First-principles data

Calculations on K₂PbF₆ (P31c) with HSE06 yield a calculated VBM–CBM gap of 5.55 eV.
Calculations on Na₂MnCl₄ (Pbam) with PBE yield a highest spin moment of any atom of 4.367 Bohr magnetons.